r²SCANh gives NaIBr2 in C2/m, monoclinic a unit-cell volume of 296.0 Å³, a number of formula units Z of 2 and a volume per atom of 37.00 Å³.